First-principles data

HfCrSi$_{2}$C$_{4}$ (P3m1, trigonal)
functional: HISS
remark: another spin order may be lower
net magnetisation: 2.0 μB per formula unit

Sr3AsS2 (P-62m)
functional: HSEsol
net magnetisation: 0.00 μB per formula unit

MgHfTe$_{2}$Br$_{2}$ (P$\bar{3}$m1, trigonal)
functional: r²SCAN+D4
net magnetisation: 0.00 μB per formula unit

Ba$_{3}$SbI$_{3}$ (Pm$\bar{3}$m, cubic)
functional: r²SCAN+rVV10
net magnetisation: 0.00 μB per formula unit

ScHfPt$_{6}$ intermetallic (Fm$\bar{3}$m, cubic)
functional: r2SCAN
net magnetisation: 0.00 μB per formula unit

barium tantalum vanadium sulfide Ba$_{2}$TaVS$_{6}$ (C2/m, monoclinic)
functional: r2SCAN
net magnetisation: 0.00 μB per formula unit

yttrium zinc sulfide Y$_{2}$ZnS$_{4}$ (Pnma, orthorhombic)
functional: r2SCAN
net magnetisation: 0.00 μB per formula unit

Mg₇Hg₈TcSe₈S₈ (R3m, no. 160)
functional: r²SCAN+rVV10
net magnetisation: 0.00 μB per formula unit

CrPdPt intermetallic (P4mm, tetragonal)
functional: PBE
net magnetisation: 0.00 μB per formula unit

GdBi$_{17}$As$_{6}$Te$_{17}$S (P1, triclinic)
functional: r²SCAN+rVV10
remark: the magnetic order is undecided
net magnetisation: 7.00 μB per formula unit

ScMgFe$_{4}$ intermetallic (F$\bar{4}$3m, cubic)
functional: r2SCAN
net magnetisation: 8.9 μB per formula unit

scandium nickel antimonide ScNi$_{4}$Sb$_{2}$ (P4$_{2}$/mnm, tetragonal)
functional: r2SCAN
net magnetisation: 0.00 μB per formula unit